First-principles data

r2SCAN predicts that In3Ni2Y2 in C2/m has a σ_abs/V for a small spherical nanoparticle in water at λ = 400–700 nm of 18 μm²/μm³ and a σ_abs/V for a small spherical nanoparticle in water at λ = 700–1350 nm of 6.3 μm²/μm³.